orthorhombic Y2Ga3 [Cmcm, no. 63] by G0W0@r²SCAN => τe at 2 eV (G₀W₀) 6.2 fs, inelastic mean free path (IMFP) of 2 eV electrons from G₀W₀ 2.7 nm, inelastic mean free path (IMFP) of 5 eV electrons from G₀W₀ 0.7 nm, hot-hole lifetime at 2 eV (G0W0) 3.2 fs, hot-hole inelastic mean free path λh at 2 eV from one-shot GW 1.4 nm
orthorhombic Sn3O2F2 [Pnma, no. 62] by HSE06 hybrid DFT => calculated energy band gap 2.9 eV
tetragonal BeAl2SiP4 [I-4, no. 82] by r2SCAN meta-GGA => rigidity modulus 62 GPa, Young's modulus E 152 GPa
LaAu5S4 [P-1] by r2SCAN meta-GGA => ΔE_hull 89 meV per atom, cohesive energy per atom 3.91 eV per atom, mass per unit volume 8.85 g/cm^3, formation energy with SOC -0.610 eV per atom